Computed values

With HSE06 hybrid DFT, we obtain for CaIn2PbI6 in R3 a unit cell volume (hexagonal axes) of 1372 Å³, a number of formula units Z of 3 and a volume per atom of 45.72 Å³. Calculations on NbS2 in P6_3/mmc with r2SCAN+D3(BJ) yield a conventional cell volume of 229.3 Å³ and a number of atoms in the cell of 12. With r2SCAN meta-GGA, we obtain for CsAuF4 in Immm a conventional cell volume of 453.6 Å³ and a number of formula units Z of 4. With HISS, we obtain for NbAg in P4/nmm a unit cell volume of 70.77 Å³, a number of atoms in the cell of 4 and a volume per atom of 17.69 Å³. Calculations on AuCu4Pd in F-43m with DFT (PBEsol) yield a unit cell volume (Z = 4) of 307.3 Å³ and a volume per atom of 12.81 Å³. Calculations on AlB2-type TaB2 in P6/mmm with SCAN yield a volume of the unit cell (Z = 1) of 27.02 Å³ and a volume per atom of 9.008 Å³. With PET-OMat-S (machine-learned potential), we obtain for CaPdGa4 in Cmcm a cell volume V of 460.3 Å³ and a number of atoms in the cell of 24. With PET-OMat-S (machine-learned potential), we obtain for SnSi13 in R3m a unit cell volume (hexagonal axes) of 896.3 Å³ and a number of atoms in the cell of 42. With r2SCAN meta-GGA, we obtain for Pa2NiGa4Sb2 in I4/mmm a cell volume V (18 atoms) of 388.4 Å³. With r2SCAN+rVV10, we obtain for BaSb2Te4 in Pnma a unit cell volume (Z = 4) of 988.4 Å³. Calculations on HfZr2SnO8 in P-42m with TM yield a volume of the conventional unit cell of 134.5 Å³ and a number of formula units Z of 1. Calculations on Sc4AsTe2Se2 in C2/m with PET-OMAD-S (machine-learned potential) yield a cell volume (Z = 2) of 424.4 Å³. With PET-OMat-S (machine-learned potential), we obtain for LuLaIr6B4 in P6/mmm a unit-cell volume (12 atoms) of 164.9 Å³. With r2SCAN meta-GGA, we obtain for PbMg18Hg17S36 in C2 a cell volume V of 3524 Å³, a number of formula units Z of 2 and a volume per atom of 24.47 Å³. Calculations on Co2IrAl3 in P4/mmm with DFT-LDA yield a unit cell volume of 70.43 Å³ and a number of formula units Z of 1. With DFT (PBEsol), we obtain for Ca6Pd2Zn in P-62m a volume of the unit cell of 244.2 Å³, a number of formula units Z of 1 and a volume per atom of 27.13 Å³.